DFT results

Formula  Symmetry  Case  Functional  Remark  Result
K-phase YSiO2N  C2/c  N on O's site, site 8f at 0.16 0.48 0.7  r²SCAN with HSE06 band edges  By its imaginary polar vibration the perfect crystal would distort at 0 K, and these numbers are for the undistorted form  unpaired electron number in the q = +1 state 2; unpaired electron number in the q = 0 state 1; unpaired electron number in the q = -1 state 0.00
Be2BO4H  No. 61  -  r²SCAN  -  energy separation ΔE to the next valence band 0.00 eV
Ag2HgGeSe2S2  Pc  -  r²SCAN  -  optical dielectric constant calculated with r2SCAN 8.36
HgDy2O4  No. 12  -  r²SCAN shifted to the HSE06 gap  -  zero-frequency electronic refractive index 2.06; high-frequency dielectric constant 4.26; index of refraction at 589 nm 2.12; optical birefringence (λ → ∞) 0.140; birefringence (λ = 589 nm) 0.155; Abbe number 28
FeNi3(111) (Pm-3m) on Hf2S(0001) (P63/mmc)  -  -  r²SCAN+rVV10  -  work of separation W_sep 4.64 J/m²; shortest nearest-neighbor distance across the interface 2.42 Å; ΔΦ (FeNi3 relative to Hf2S) 0.524 eV
NbCsO3  No. 14  -  r²SCAN  -  formation energy -2.73 eV per atom
HoTaO4  C2/c  Ho vacancy  r²SCAN with HSE06 band edges  -  unpaired electron count excluding 4f shells at charge -2 1; unpaired electron count excluding 4f shells at charge -3 0.00
BeSiP2  I-42d  -  r²SCAN  -  volume 16.7 Å^3/atom